Computed values

Formula  Functional  Work of separation [J/m²]  Shortest distance across [Å]  Interface dipole [eV]
GaSb (110) with an InGaSb₂ (100) [zincblende (110)] overlayer  r2SCAN+rVV10  1.31  2.63  0.0240